DFT results

crystal	symmetry	method	remark	mixing energy relative to LuVO4 and InVO4 in the I41/amd structure [meV per atom]
tetragonal LuInV2O8	I-4m2	DFT (r2SCAN)	doubtful: the cell and its end members may not have kept one structure	6.383